Compound & Space group & Functional & Remark & Result \\
\hline
paraelectric LiNbO3 & R-3c & DFT-HSE06 & - & cell volume (hexagonal axes) 315.6 Å³; number of atoms in the cell 30 \\
tetragonal Cu1 In1 Mg1 Ti1 & P4mm & SG4 & - & unit cell volume 69.07 Å³; number of formula units Z 1 \\
trigonal Ge7 Sn1 & P3m1 & PET-OMAD-S (machine-learned potential) & - & cell volume V 193.8 Å³; number of formula units Z 1 \\
rhombohedral Cr1 O3 W1 & R32 & r²SCAN+U & - & volume of the unit cell (hexagonal axes) 325.2 Å³; number of atoms in the cell 30; volume per atom 10.84 Å³ \\
Na2WO4 & Fd-3m & r²SCAN+U & - & unit cell volume (56 atoms) 752.1 Å³ \\
orthorhombic ordered LaGe0.25Si0.75 & Pmm2 & DFT-HSE06 & - & cell volume 207.9 Å³; number of atoms in the cell 8 \\
monoclinic ordered Al1.5Ga2.5C3 & Pm & PET-OMat-S (machine-learned potential) & - & cell volume V (14 atoms) 171.5 Å³ \\
Cr4B6O15 & P21 & r²SCAN+U & - & volume of the unit cell (Z = 2) 527.5 Å³ \\
trigonal O9 Ta2 Zn4 & P-3c1 & DFT-r2SCAN & - & unit cell volume 327.9 Å³; number of formula units Z 2 \\
trigonal Ir2 Mg1 Sn2 & P-3m1 & HISS+SOC & - & unit cell volume 91.98 Å³; number of formula units Z 1 \\
orthorhombic Cu2 Ge1 S2 Te2 Zn1 & Fmm2 & DFT-r2SCAN & - & unit cell volume 724.6 Å³; number of formula units Z 4; volume per atom 22.64 Å³ \\
o-lithium manganese(III) oxide & - & r²SCAN+U & - & unit cell volume (8 atoms) 73.68 Å³ \\
Ta5NbV2C8 & P2/m & DFT-PBE & - & unit cell volume (16 atoms) 172.1 Å³ \\
ZrSnO4 & Cmmm & DFT-PBEsol & - & cell volume 149.1 Å³; number of formula units Z 2; volume per atom 12.43 Å³ \\
cubic cesium hexabromostannate (Cs2SnBr6) & Fm-3m & rSCAN & - & conventional cell volume (Z = 4) 1317 Å³; volume per atom 36.60 Å³ \\
monoclinic Pt1 Si16 Ti15 & Cm & DFT-r2SCAN & - & unit-cell volume (Z = 2) 943.4 Å³; volume per atom 14.74 Å³ \\
monoclinic Au1 Li1 S2 & C2/m & HSE06+D3 & - & cell volume 147.7 Å³; number of formula units Z 2 \\
tetragonal Mo2 Nb1 Ni2 Ti7 & I4mm & DFT-r2SCAN & - & cell volume (Z = 2) 369.8 Å³ \\
AgGeF3 & R3m & DFT-r2SCAN & - & volume of the conventional unit cell (hexagonal axes) 254.2 Å³; number of atoms in the cell 15; volume per atom 16.95 Å³ \\
WIr & P4/mmm & PET-OMat-S (machine-learned potential) & - & unit cell volume 30.37 Å³; number of formula units Z 1 \\
tetragonal Ge1 O6 Sn2 Zn3 & P4mm & r²SCAN+rVV10 & - & unit cell volume 175.6 Å³; number of atoms in the cell 12 \\
tetragonal Ge2 Sb1 Sc1 Te2 & P4mm & DFT-PBEsol & - & cell volume 138.7 Å³; number of formula units Z 1 \\
413 MAX phase AlTi4N3 & - & DFT-r2SCAN & - & unit-cell volume 180.0 Å³; number of formula units Z 2 \\
orthorhombic Be1 Cu2 Ge1 S4 & Fmm2 & DFT-PBEsol & doubtful: it relaxed to a cell whose proportions differ from the given one's by over 8% & unit cell volume 539.1 Å³; number of atoms in the cell 32; volume per atom 16.85 Å³ \\